## rhombohedral Co1 F6 Pb1 [R-3]
PBEsol results
conventional cell volume (hexagonal axes, Z = 3): 366.3 Å³
volume per atom: 15.26 Å³

## trigonal Ge1 Hf2 Te3 [P-3m1]
HSE06 results
unit cell volume (Z = 1): 153.2 Å³

## triclinic C4H12CaO10 [P-1]
r²SCAN+rVV10 results
unit cell volume (54 atoms): 461.2 Å³

## monoclinic Co3 Fe1 Ni3 Pt1 [C2/m]
PET-OMat-S (machine-learned potential) results
unit cell volume (Z = 2): 186.6 Å³
volume per atom: 11.66 Å³

## rhombohedral Ag3 F7 Ti1 [R3m]
r2SCAN results
unit cell volume (hexagonal axes): 435.9 Å³
number of formula units Z: 3

## orthorhombic C1 Hf4 N3 [Cmmm]
MS0 results
unit cell volume: 186.1 Å³
number of atoms in the cell: 16

## orthorhombic Ge2 K2 Ni1 O6 [C222_1]
PBE+U results
cell volume V (44 atoms): 713.7 Å³

## rhombohedral Pd1 Sr2 Zn1 [R3m]
OFR2 results
cell volume V (hexagonal axes, Z = 3): 389.2 Å³

## orthorhombic Pd17 Se14 [Cmmm]
PBEsol results
volume of the unit cell (124 atoms): 2292 Å³
volume per atom: 18.48 Å³

## cubic As1 Li1 Ni1 [F-43m]
mBEEF results
cell volume (Z = 4): 163.8 Å³

## rhombohedral Cl6 Cu1 Pa1 [R-3]
PBEsol results
unit cell volume (hexagonal axes): 609.1 Å³
number of atoms in the cell: 24

## SrCuTiH6 [F-43m]
PET-OMat-S (machine-learned potential) results
cell volume (36 atoms): 422.5 Å³

## rhombohedral Cr1 Cs1 Se2 [R-3m]
r²SCAN+rVV10 results
volume of the unit cell (hexagonal axes): 310.7 Å³
number of formula units Z: 3

## trigonal As2 Au2 Ca1 Cs1 [P-3m1]
r2SCAN results
cell volume (Z = 1): 164.3 Å³
volume per atom: 27.39 Å³

## orthorhombic Ba1 O6 Pb1 Sn1 Ti1 [Pmmm]
r2SCAN results
unit cell volume (Z = 1): 131.8 Å³

## monoclinic Ac1 Na2 S2 Te2 Y1 [P2/m]
PBEsol results
volume of the conventional unit cell: 237.4 Å³
number of formula units Z: 1

## Cs2AsCl5 [I4mm]
TPSS results
volume of the conventional unit cell (Z = 2): 606.4 Å³

## orthorhombic O3 P2 Zr3 [Cmcm]
PBEsol results
conventional cell volume (32 atoms): 547.9 Å³

## Ta3C2 [P4/mbm]
PBEsol results
volume of the conventional unit cell (Z = 2): 118.4 Å³

## hexagonal Br3 Mg1 Na1 [P-6c2]
r²SCAN+rVV10 results
unit cell volume (10 atoms): 268.2 Å³

## NiAl3 [Cmcm]
r2SCAN results
volume of the conventional unit cell (Z = 4): 230.9 Å³

## monoclinic Cd2 Hf1 O4 [C2/m]
PBEsol results
unit cell volume: 188.2 Å³
number of formula units Z: 2
volume per atom: 13.44 Å³

## Pd2PtTe6 [R-3]
PBEsol results
unit cell volume (hexagonal axes): 649.0 Å³
number of atoms in the cell: 27

## half-Heusler CoNbSb [F-43m]
r2SCAN results
unit-cell volume: 209.5 Å³
number of formula units Z: 4